{"formula": "Zn2InPN4", "sg": "Pmn21", "case": "at 600 K", "xc": "r²SCAN", "median MFP of heat-carrying phonons [nm]": 160, "median vg of heat-carrying phonons [km s⁻¹]": 3.5, "median lifetime of the phonons responsible for heat conduction [ps]": 34}